Simulation summary

formula; space group; lab value; theory; remark; result
Ho2Cu2O5; Pna21; -; DFT (r2SCAN); 4f levels left out; "energy above hull 31 meV/atom; density 7.69 g/cm³; net moment without 4f moments 0.00 μB per formula unit"
51R-SiC; R3m; "density 3.218 g/cm³ (51R, 300 K); SiC (phase not stated): cohesive energy 283 kcal/mol (heat of vaporization)"; DFT (r2SCAN); -; "energy above hull 0.0 meV/atom; cohesive energy 6.44 eV/atom; density 3.22 g/cm³"
Br6 La1 Np1; P-6; -; r2SCAN+U; -; "energy above hull 1 meV/atom; density 5.67 g/cm³"
Fr3 H5 Pd1; P4/mbm; -; DFT (r2SCAN); -; "energy above hull 0.0 meV/atom; density 5.83 g/cm³; formation energy with spin-orbit coupling -0.286 eV/atom"
Mg4 O9 V2; P-3c1; -; DFT (r2SCAN); -; "energy above hull 70 meV/atom; cohesive energy 5.57 eV/atom; density 3.83 g/cm³"
Ac2 Li1 Nb1 O6; P21/c; -; DFT (r2SCAN); -; "energy above hull 0.0 meV/atom; cohesive energy 6.53 eV/atom; density 8.03 g/cm³; formation energy with spin-orbit coupling -3.311 eV/atom"
In3 Na3 Se8 U1; R-3m; -; r2SCAN+rVV10; -; "energy above hull 41 meV/atom; cohesive energy 3.67 eV/atom; density 5.57 g/cm³"
LiPaS3; C2/m; -; r2SCAN+rVV10; -; "energy above hull 44 meV/atom; cohesive energy 5.23 eV/atom; density 4.58 g/cm³; formation energy with spin-orbit coupling -1.700 eV/atom"
Fr1 Hg1 Po1; Immm; -; r2SCAN+rVV10; -; "energy above hull 0.0 meV/atom; density 8.01 g/cm³; formation energy with spin-orbit coupling -0.622 eV/atom; states at Fermi level with spin-orbit coupling 0.003 per eV per atom"
Br6 Hg1 Pd1 Rb2; I4/mmm; -; r2SCAN+rVV10; -; "energy above hull 19 meV/atom; cohesive energy 2.67 eV/atom; density 4.93 g/cm³; formation energy with spin-orbit coupling -1.092 eV/atom"
C17H14BrNO4; P-1; -; r2SCAN+rVV10; -; "energy above hull 262 meV/atom; cohesive energy 5.10 eV/atom; density 1.75 g/cm³"
NaSn(HPO4)F; Pnma; -; r2SCAN+rVV10; -; "energy above hull 0.0 meV/atom; cohesive energy 4.69 eV/atom; density 3.74 g/cm³; formation energy with spin-orbit coupling -2.158 eV/atom"
Fe1 O6 Sb1 Zn2; P21/m; -; r2SCAN+U; -; "energy above hull 73 meV/atom; density 6.45 g/cm³; formation energy with spin-orbit coupling -1.632 eV/atom"
Hf2 S6 Ti1; C2/m; -; r2SCAN+rVV10; -; "energy above hull 14 meV/atom; cohesive energy 5.78 eV/atom; density 5.15 g/cm³; formation energy with spin-orbit coupling -1.693 eV/atom"
Li2O; P42/mnm; "Li2O (Fm-3m): density 2.013 g/cm³ (given as specific gravity); Li2O (antifluorite, Fm-3m): cohesive energy 279.5 kcal/mol"; DFT (r2SCAN); -; "energy above hull 73 meV/atom; cohesive energy 3.91 eV/atom; density 1.77 g/cm³"
Ag2 F2 O5 P2; C2/c; -; r2SCAN+rVV10; -; "energy above hull 2 meV/atom; cohesive energy 4.59 eV/atom; density 4.58 g/cm³"
B1 Ga1 Li2 S4; I-4; -; DFT (r2SCAN); -; "energy above hull 16 meV/atom; cohesive energy 4.04 eV/atom; density 2.65 g/cm³"
(NH4)2Zn(H2P2O7)2·2H2O; P-1; -; r2SCAN+rVV10; -; "energy above hull 1 meV/atom; cohesive energy 4.27 eV/atom; density 2.29 g/cm³"
P1 Te1 Y1; Pnma; -; DFT (r2SCAN); -; "energy above hull 67 meV/atom; cohesive energy 4.56 eV/atom; density 5.50 g/cm³; formation energy with spin-orbit coupling -1.298 eV/atom"
Cu1 Hf1 In1 S2 Se1; Cmcm; -; DFT (r2SCAN); -; "energy above hull 105 meV/atom; cohesive energy 4.54 eV/atom; density 6.25 g/cm³; formation energy with spin-orbit coupling -1.020 eV/atom"
Cl2 F5 K3 Zn2; I4/mmm; -; DFT (r2SCAN); -; "energy above hull 15 meV/atom; cohesive energy 3.62 eV/atom; density 3.42 g/cm³"
As2 Ba2 Fe1 O6; C2/m; -; r2SCAN+U; -; "energy above hull 111 meV/atom; density 4.80 g/cm³"
K5 Rb1 Te3; C2/c; -; r2SCAN+rVV10; -; "energy above hull 13 meV/atom; cohesive energy 2.64 eV/atom; density 2.68 g/cm³; formation energy with spin-orbit coupling -1.194 eV/atom"
HgZnO2; R-3m; -; DFT (r2SCAN); -; "energy above hull 58 meV/atom; cohesive energy 2.87 eV/atom; density 9.20 g/cm³; formation energy with spin-orbit coupling -0.975 eV/atom"